r2SCAN with spin–orbit coupling predicts that n-type conduction in RhSi [No. 62] (remark: The undoped crystal's own electrons and holes change the coefficient by 10 μV/K or more up to 10²¹ per cm³ at 300 K, up to 10²¹ at 600 K and up to 10²¹ at 900 K, and the second set's often at heavier doping and lower temperature too. Those values hang on the overlap, and on giving electrons and holes the same relaxation time. HSE06 gives these bands no gap) has a thermopower at room temperature for a doping level of 1e+18 cm⁻³ of -16 μV K⁻¹, a thermopower at room temperature for a doping level of 1e+19 cm⁻³ of -16 μV K⁻¹, a thermopower at room temperature for a doping level of 1e+20 cm⁻³ of -15 μV K⁻¹ and a thermopower at room temperature for a doping level of 1e+21 cm⁻³ of -10 μV K⁻¹.
r2SCAN+rVV10 gives Cs3LiU2Se6 [No. 12] a transport spin polarization of 100 %.